Computed values

Within PBE, Dy5Tl3 (P63/mcm) is found to have an enthalpy of formation of -0.31 eV atom⁻¹.